First-principles data

Within r2SCAN, La$_2$Rh$_3$PtP$_4$ [P-4m2] is found to have a La 5d projected DOS at the Fermi level (states/eV per La atom) of 0.40, a La 4f projected DOS at the Fermi level (states/eV per La atom) of 0.089, a Rh 4d projected DOS at the Fermi level (states/eV per Rh atom) of 0.50, a Pt 5d projected DOS at the Fermi level (states/eV per Pt atom) of 0.52 and a P 3p projected DOS at the Fermi level (states/eV per P atom) of 0.27.
Within PBEsol, beta-tellurium trioxide (+1.6% (10-10) biaxial strain) is found to have a lowest q = 0 optical phonon frequency ν$_{opt}$ (minus sign if imaginary) of 187.6 1/cm.
NiRhCu$_6$ [Amm2] was studied in r2SCAN, where its cell volume per atom equals 12 Å3/atom.
Within r2SCAN+U+rVV10 shifted to the HSE06 gap, CeMnCl6 [C2/m] is found to have a refractive index along the b axis at 589 nm of 2.02, a refractive index at 589 nm for light polarized at 36° to a of 2.30 and a refractive index n for 589 nm light polarised at 53° to the c axis of 2.92.
A Ni substitutional on Cd in cadmium telluride was studied in r2SCAN+rVV10 with HSE06 band edges (remark: further charges may be stable), where its E$_{ZPL}$ (hole capture, initial charge -1) equals 1.16 eV, its lattice reorganization energy λ (h⁺ capture, initial q = -1) equals 0.15 eV, its mean phonon energy ħω for hole capture at q = -1 equals 12 meV, its lower bound on the HR factor for hole capture at charge -1 equals 12.6, its classical NMP hole-capture barrier (initial charge state -1) equals 1.65 eV and its PL peak position for radiative hole capture by the -1 charge state equals 1.01 eV.
Within r2SCAN+rVV10, amorphous GeTeSe (atomic ratio Ge:Te:Se = 10:36:54) (remark: a learned potential made the glass) is found to have a mass density (ρ) of 4.872 g/cm3, an elastic modulus of 15.635 GPa, a mean coordination number (MCN) of 2.317, a mean bond length ⟨d⟩ of 2.539 Å and an E$_{form}$ of 0.011 eV/atom.
Within r2SCAN+rVV10, amorphous Si$_{29.4}$Y$_{4.8}$O$_{65.9}$ (remark: a learned potential made the glass) is found to have a mass density (ρ) of 2.705 g/cm3, an elastic modulus of 72.688 GPa, an average number of nearest neighbors per cation of 4.271, a mean bond length ⟨d⟩ of 1.750 Å and an E$_{form}$ of -3.069 eV/atom.
SrCaMgAsP [Cmc2$_1$] was studied in HSE06 + SOC, where its thermoelectric power of the undoped crystal at 900 K equals -406 μV/K.
Within r2SCAN+U shifted to the HSE06 gap, WMoO$_4$ [Cmmm] is found to have a computed offset of the absorption onset above the band gap of 1.09 eV, an E$_{onset}$ (direct absorption, α = 10/μm) of 1.90 eV, an α at 589 nm (direct transitions only) of 19 per μm and an ideal solar cell efficiency η (thickness L = 0.5 μm, direct absorption) of 1.7 %.
Within HSE12s, ScNi$_2$Si$_2$ [I4/mmm] (lattice parameters set to EuNi$_2$Si$_2$ values) is found to have a density of electronic states g(E) within roughly 0.4 eV on either side of the Fermi level of 0.457 states/eV per atom.
HgCdIn2I4 [C2/m] was studied in r2SCAN+rVV10, where its computed E$_g$^dir (with SOC) equals 1.57 eV.
Y4GeSi3 [Pmm2] was studied in r2SCAN, where its ε′(633 nm) equals 6.4 and its imaginary permittivity ε″ at 633 nm equals 14.